{"compound": "Li2La3Pb4", "space_group": "No. 12", "method": "DFT (r2SCAN)", "interband ε2 at 3 eV": 15, "interband ε2 at 5 eV": 6.1}
{"compound": "LiYSe2", "space_group": "No. 156", "method": "DFT-PBEsol", "min. optical phonon freq. at Γ (imag. as negative) [cm-1]": 105.9, "direction-averaged optical dielectric constant": 6.034, "n_avg (long-wavelength limit, mean over directions)": 2.456, "linear birefringence (e-ray index minus o-ray index)": -0.387}
{"compound": "ScPtSi3", "space_group": "No. 10", "method": "DFT (r2SCAN)", "Re(ε) at 633 nm": 5.0, "ε2 at 633 nm": 18}
{"compound": "Cs2CaMnBr6", "space_group": "No. 164", "method": "r2SCAN+U+rVV10", "minimum manganese–bromine bond distance d_min [Å]": 2.71, "minimum calcium–bromine bond distance d_min [Å]": 2.84, "minimum cesium–bromine bond distance d_min [Å]": 3.82}
{"compound": "Mg3Ni3MnO8", "space_group": "No. 12", "method": "r2SCAN+U", "elastic shear modulus [GPa]": 105, "Young modulus [GPa]": 261}
{"compound": "YRh2Ga3", "space_group": "No. 191", "method": "PET-MAD-S 1.6 (machine-learned potential)", "heat of formation [eV/atom]": -0.86}
{"compound": "TiCl2", "system": "Sc_Ti in a sheet, site fraction 1/12", "method": "r2SCAN+D3(BJ)", "work function φ [eV]": 4.46}
{"compound": "CdAg6Al", "space_group": "P-6m2", "method": "DFT (r2SCAN)", "heat of formation [eV/atom]": -0.03}